r²SCAN+rVV10 gives Ba₃PdI₂ (Immm) a DOS(EF) (with SOC) of 0.44 per eV per atom.
DFT (r2SCAN) gives SrLa4Pt4 (I4/m) a DOS(EF) (with SOC) of 0.63 per eV per atom.
DFT (r2SCAN) predicts that Sc₃CoRu₂Sn₃ (P6̄2m) has a DOS(EF) (with SOC) of 0.61 per eV per atom.
r²SCAN+rVV10 gives CuMnIn₂Te₄ (I4̄2m) a DOS(EF) (with SOC) of 0.44 per eV per atom.
DFT (r2SCAN) gives NiAgAu (P4/nmm) a DOS(EF) (with SOC) of 0.59 per eV per atom.
DFT (r2SCAN) gives Co3Pt5 (P4/mmm) a DOS(EF) (with SOC) of 0.73 per eV per atom and a cohesive energy including spin-orbit coupling of 5.08 eV atom⁻¹.
DFT (r2SCAN) predicts that In₅Ga₂Sn₄ (P2/m) has a DOS(EF) (with SOC) of 0.44 per eV per atom.
DFT (r2SCAN) predicts that ZrTaAg (P4/nmm) has a DOS(EF) (with SOC) of 0.88 per eV per atom.
r²SCAN+U predicts that Tl₂FeHfO₆ (R3) has a DOS(EF) (with SOC) of 0.12 per eV per atom.
DFT (r2SCAN) predicts that HfZrCTe (P63mc) has a DOS(EF) (with SOC) of 0.20 per eV per atom.
DFT (r2SCAN) predicts that Ni₉SnSi₂ (P4/mmm) has a DOS(EF) (with SOC) of 0.42 per eV per atom.
DFT (r2SCAN) gives ErHg (Pm3̄m) a DOS(EF) (with SOC) of 0.62 per eV per atom.
DFT (r2SCAN) predicts that BaAu4In2Al (R-3m) has a DOS(EF) (with SOC) of 0.32 per eV per atom.
DFT (r2SCAN) predicts that Ir₂CrAl (I4/mmm) has a DOS(EF) (with SOC) of 0.41 per eV per atom and a cohesive energy including spin-orbit coupling of 5.57 eV atom⁻¹.
DFT (r2SCAN) predicts that Pb₂OsO₅ (Immm) has a DOS(EF) (with SOC) of 0.38 per eV per atom.
DFT (r2SCAN) predicts that Mg₂NiIrAs₂ (Ibam) has a DOS(EF) (with SOC) of 0.38 per eV per atom.
DFT (r2SCAN) predicts that Ni₄AuZn₅ (P4/mmm) has a DOS(EF) (with SOC) of 0.32 per eV per atom.
DFT (r2SCAN) gives La₂Co₃Sn (R3̄m) a DOS(EF) (with SOC) of 0.74 per eV per atom.
DFT (r2SCAN) gives Zn₆Sb (P4/mmm) a DOS(EF) (with SOC) of 0.32 per eV per atom.
r²SCAN+rVV10 predicts that Tl₂PaSn₂S₆ (C2/m) has a DOS(EF) (with SOC) of 0.46 per eV per atom.
DFT (r2SCAN) gives Zr₃Bi (I4̄) a DOS(EF) (with SOC) of 0.58 per eV per atom.
DFT (r2SCAN) predicts that Y₂CuAuSi₂ (P6̄m2) has a DOS(EF) (with SOC) of 0.44 per eV per atom.
DFT (r2SCAN) predicts that CaPtGa₂Al (Imm2) has a DOS(EF) (with SOC) of 0.36 per eV per atom.
DFT (r2SCAN) gives YTa₂Ga₄ (I4/mmm) a DOS(EF) (with SOC) of 0.36 per eV per atom.